Simulation summary

r2SCAN run on Sc3GaN in Pm-3m finished: partial DOS of Sc 3d states at E_F per eV and Sc atom = 0.69, partial DOS of Ga 4s states at E_F per eV and Ga atom = 0.00, partial DOS of Ga 4p states at E_F per eV and Ga atom = 0.006, partial DOS of N 2p states at E_F per eV and N atom = 0.023